When hexagonal diamond elemental silicon ((0001) biaxial strain, ε = +2%) is calculated with r2SCAN meta-GGA, the strain energy is 11.73 meV/atom and the mean in-plane normal stress in the tension-positive convention is 4.521 GPa.
When InGa₅AlSb₇ (R3m) ((10-10) biaxial strain, ε = +0.8%) is calculated with PET-MAD-S 1.6 (machine-learned potential), the strain energy is 1.146 meV/atom and the mean in-plane normal stress in the tension-positive convention is 0.754 GPa.
We ran DFT-LDA on half-Heusler YNiSb (+3% strain along the [001] axis, no transverse cell relaxation) and found that its strain energy is 11.35 meV/atom and its uniaxial stress (tension positive) is 5.985 GPa.
When LiNbO2 (P63/mmc) (+1% biaxial strain in the (11-20) plane) is calculated with PET-MAD-S 1.6 (machine-learned potential), the strain energy is 1.800 meV/atom and the mean in-plane normal stress in the tension-positive convention is 2.920 GPa.